Calculated properties

r2SCAN+rVV10 predicts that HfDy3Tl3S8 in No. 166 has a ΔHf of -1.74 eV per atom.